* monoclinic Al$_{2}$Ga$_{4}$SbPAs$_{4}$ (Cm): PBEsol+D3(BJ) electron band mass 0.06 m₀
* tetragonal Ti$_{2}$Ru$_{5}$AlB$_{2}$ (P4/mbm): DFT (r2SCAN) resistivity × MFP, worst axis 24.0 ×10⁻¹⁶ Ω m²